Compound & Method & Seebeck coefficient with 10¹⁹ electrons per cm³ at 900 K by AMSET [μV/K] & Rate at which polar phonons scatter electrons in the pure crystal at 900 K [per ps] & Share of polar phonons in the pure crystal's scattering of electrons at 900 K [%] & Conductivity with 10¹⁹ electrons per cm³ at 900 K by AMSET [S/cm] \\
\hline
CdI2-type tin diselenide & AMSET without the carriers' screening of phonons (r²SCAN's bands fitted to HSE06's, with spin-orbit coupling) & -432 & 161.5 & 83 & 41 \\